Na1 Rh6 Sn1 Zn4 (#139) | r2SCAN meta-GGA | formation energy -0.35 eV/atom
Pt1 Si1 Ti1 (#216) | DFT (PBEsol) | formation energy -0.98 eV/atom
Cd1 Mg1 P4 Sn2 (#82) | r2SCAN+rVV10 | formation energy -0.28 eV/atom
Li2InGaSn2 (P-4m2) | r2SCAN meta-GGA | formation energy -0.27 eV/atom
Pd3Be (Pnma) | r2SCAN meta-GGA | formation energy -0.36 eV/atom
K3Ni2O4 (Cmcm) | r2SCAN+rVV10 | formation energy -1.43 eV/atom
Ac1 La3 Te2 (#107) | r2SCAN+rVV10 | formation energy -1.20 eV/atom
As4 In3 K1 Li2 (#119) | r2SCAN meta-GGA | formation energy -0.56 eV/atom
Ca2ZnAl3 (R-3m) | DFT (PBEsol) | formation energy -0.32 eV/atom
D022 niobium trialuminide | DFT-LDA | formation energy -0.44 eV/atom
TmCoIrB2 (Fdd2) | DFT (PBE) | formation energy -0.63 eV/atom
cobaltous iodide (#137) | r2SCAN+rVV10 | formation energy -0.25 eV/atom [experimental value: CoI2 (P-3m1): formation enthalpy -88.7 kJ/mol (298 K)]